Simulation summary

* AgScS2 (P-3m1): HSE06 + spin-orbit coupling undoped conductivity over relaxation time (900 K) 8.2e-05 ×10¹⁸ per Ω m s
* cubic WCu₇ (Fm-3m), keeping the WRh₇ lattice: PBEsol shear modulus (Hill average) 38.74 GPa, Young's modulus (Hill average) 101.1 GPa, elastic constant C11 116.9 GPa, elastic constant C12 70.85 GPa, elastic constant C44 54.89 GPa, Poisson's ratio (Hill average) 0.305
* NiInGaF6 (P312): r2SCAN+U Curie Weiss temperature -1.1 K
* Ti3V2Al3 (Immm): r2SCAN electrons per atom (filled shells, Ti 3d) 3.0, band centre from the Fermi level (filled shells, Ti 3d) -1.55 eV, electrons per atom (filled shells, V 3d) 3.9, band centre from the Fermi level (filled shells, V 3d) -1.26 eV, electrons per atom (filled shells, Al 3p) 2.5, band centre from the Fermi level (filled shells, Al 3p) -2.79 eV
* rhombohedral CsNa₂BiF₆ (R3): PET-MAD-S 1.6 (machine-learned potential) shear modulus (Hill average) 13.19 GPa, Young's modulus (Hill average) 34.72 GPa, elastic constant C11 54.78 GPa, elastic constant C12 27.62 GPa, elastic constant C13 21.63 GPa, elastic constant C33 38.72 GPa
* monoclinic PbZrGeO₅ (C2/c): HSE06 computed least direct gap 4.51 eV, computed band gap with spin-orbit coupling 4.04 eV, computed least direct gap with spin-orbit coupling 4.23 eV
* ScCu4In (F-43m), +2.4% uniaxial strain along [001]: PBEsol (remark: without LO-TO splitting) top optical phonon 309 cm⁻¹
* EuGd2Te4 (P2/m), (111) surface: r2SCAN surface energy 0.3 J/m²